Calculated properties

PET-OMAD-S (machine-learned potential) run on RhPt2Te6 (rhodium platinum telluride) (C2/m) finished: volume of the unit cell = 434.2 Å³, number of formula units Z = 2
MACE-MPA-0 (machine-learned potential) run on CsAuZnSe2 (Cmme) finished: unit cell volume = 627.6 Å³, number of formula units Z = 4
PET-MAD-S 1.6 (machine-learned potential) run on Sb3AlB2P6 (P31m) finished: conventional cell volume (Z = 1) = 243.9 Å³, volume per atom = 20.32 Å³
AM05 run on VRuCo2 intermetallic (P4/mmm) finished: cell volume = 45.30 Å³, number of atoms in the cell = 4
PBEsol run on LaAg2Si2 (lanthanum silver silicide) (I4/mmm) finished: unit-cell volume = 190.8 Å³, number of atoms in the cell = 10, volume per atom = 19.08 Å³
r2SCAN+U+rVV10 run on Cs3FeCl5 (cesium iron chloride) (I4/mcm) finished: unit-cell volume (Z = 4) = 1207 Å³, volume per atom = 33.54 Å³
r²SCAN run on TiNiSb (titanium nickel antimonide) (F-43m) finished: unit-cell volume = 206.5 Å³, number of formula units Z = 4
rev-vdW-DF2 run on RuNi2AgAl4 intermetallic (P4/mmm) finished: unit cell volume = 106.7 Å³, number of atoms in the cell = 8
r²SCAN run on BeGa2Te4 (I-4) finished: cell volume V (Z = 2) = 404.5 Å³, volume per atom = 28.89 Å³
PBEsol+SOC run on Sn3Ge3Si4 (Imm2) finished: volume of the unit cell = 499.4 Å³, number of formula units Z = 2
r2SCAN+rVV10 run on CaGa2Sb2 (P63/mmc) finished: volume of the unit cell (10 atoms) = 275.1 Å³
PBEsol run on Mn3Fe4 intermetallic (I4/mmm) finished: unit cell volume (14 atoms) = 150.0 Å³
r²SCAN run on Zr2AlGe (zirconium aluminum germanide) (P2_1/m) finished: unit-cell volume (8 atoms) = 153.9 Å³
HISS run on ScPtAg intermetallic (I4mm) finished: unit cell volume (6 atoms) = 107.0 Å³, volume per atom = 17.84 Å³
r²SCAN run on CuAgZnSiS4 (Pc) finished: unit cell volume = 308.2 Å³, number of atoms in the cell = 16, volume per atom = 19.27 Å³
PET-MAD-S 1.6 (machine-learned potential) run on Na5InSe2S2 (P2_1) finished: conventional cell volume (20 atoms) = 494.9 Å³
PBEsol run on MgMoF6 (R-3) finished: volume of the unit cell (hexagonal axes, Z = 3) = 363.5 Å³
MACE-MPA-0 (machine-learned potential) run on half-Heusler ScRhTe finished: conventional cell volume = 249.6 Å³, number of atoms in the cell = 12
PBEsol run on YPt2Ni3 intermetallic (P6/mmm) finished: volume of the unit cell = 90.03 Å³, number of atoms in the cell = 6
r2SCAN+D3(BJ) run on orthorhombic CHN (Imm2) (remark: doubtful: two programs disagree under rVV10) finished: unit-cell volume (Z = 2) = 76.54 Å³
r²SCAN run on CaMgGa2Al intermetallic (I-4m2) finished: unit cell volume = 208.2 Å³, number of atoms in the cell = 10, volume per atom = 20.82 Å³
HSE06 run on LaRhAuGa2 (P4/nmm) finished: cell volume V (10 atoms) = 200.2 Å³
LDA run on Ga3As2Sb (I-4m2) finished: unit cell volume = 288.2 Å³, number of formula units Z = 2
r²SCAN run on Pb5Fe2O7Cl2 (I4/mmm) finished: volume of the conventional unit cell (32 atoms) = 557.1 Å³
r²SCAN run on Ca2AgCd intermetallic (Fm-3m) finished: cell volume V (16 atoms) = 422.9 Å³
r²SCAN run on Ba3Y4O9 (barium yttrium oxide) (R3) finished: cell volume (hexagonal axes, 48 atoms) = 817.4 Å³
r²SCAN run on Ba3Pd3Zn3GaSi2 (Cm) finished: volume of the conventional unit cell (24 atoms) = 571.7 Å³
r²SCAN run on TlCu7Al6O14 (thallium copper aluminum oxide) (R-3) finished: cell volume (hexagonal axes) = 888.7 Å³, number of formula units Z = 3
PET-OMat-S (machine-learned potential) run on Cd2Sn2STe3 (P4mm) finished: conventional cell volume (8 atoms) = 242.4 Å³, volume per atom = 30.30 Å³
BEEF-vdW run on LaAgSb2 (P4/nmm) finished: cell volume (Z = 2) = 218.9 Å³
LDA run on Ga2InNSb2 (Imm2) finished: unit-cell volume = 272.5 Å³, number of atoms in the cell = 12
SG4 run on Be3CdSe2Te2 (Fmm2) finished: cell volume (Z = 4) = 697.6 Å³